Computed values

Task: estimate the DFT (LDA) result for Re2Se3Te (P3m1, no. 156).
Answer: unit cell volume (6 atoms) 119.4 Å³

Q: What does SevenNet-l3i5 (machine-learned potential) give for Sr2BiTaO6 (I4/m, no. 87)?
A: The unit cell volume is 304.6 Å³ and the number of formula units Z is 2.

Task: estimate the DFT (LDA) result for gamma-GeSe (P63mc, no. 186).
Answer: unit cell volume (8 atoms) 177.2 Å³ and volume per atom 22.16 Å³

Q: What does DFT (r2SCAN) give for LiY16Si31 (Fmm2)?
A: The unit cell volume is 3665 Å³ and the number of atoms in the cell is 192.

Q: What does r2SCAN+D3 give for Laves phase CsBi2 (Fd-3m, no. 227)?
A: The unit cell volume (Z = 8) is 912.0 Å³.

Task: estimate the HISS result for HfZr2Rh (P4/mmm, no. 123).
Answer: unit cell volume (4 atoms) 80.25 Å³

Task: estimate the DFT (r2SCAN) result for MgHg2Te3 (I-4m2, no. 119).
Answer: unit cell volume 419.1 Å³, number of atoms in the cell 12 and volume per atom 34.92 Å³

Q: What does DFT-PBE give for Ti3Nb (I4/mmm, no. 139)?
A: The unit cell volume (Z = 2) is 140.4 Å³.

Q: What does DFT (r2SCAN) give for Hf2PdAl2 (P4/mbm, no. 127)?
A: The unit cell volume is 179.0 Å³ and the number of formula units Z is 2.

Task: estimate the PET-OMat-S (machine-learned potential) result for Ti2FeCo (P4/mmm, no. 123).
Answer: unit cell volume 52.18 Å³ and number of atoms in the cell 4

Q: What does PBE+D3(BJ) give for Bi3SbSe6 (R3m, no. 160)?
A: The unit cell volume (hexagonal axes, Z = 3) is 830.8 Å³.

Task: estimate the hybrid DFT (HSE06) result for SnSi3 (R3m, no. 160).
Answer: unit cell volume (hexagonal axes) 563.0 Å³ and number of formula units Z 6

Task: estimate the DFT (r2SCAN) result for ZrMnPt (P4/nmm, no. 129) (remark: not the ground state).
Answer: unit cell volume 107.1 Å³ and number of formula units Z 2

Q: What does DFT-PBEsol give for AuSi (Cmcm, no. 63)?
A: The unit cell volume (16 atoms) is 347.8 Å³.

Task: estimate the DFT-PBE result for NaOCN (P31, no. 144).
Answer: unit cell volume (Z = 3) 250.9 Å³ and volume per atom 20.91 Å³

Task: estimate the DFT (r2SCAN) result for TiNb3 (Fm-3m).
Answer: unit cell volume 285.4 Å³ and number of formula units Z 4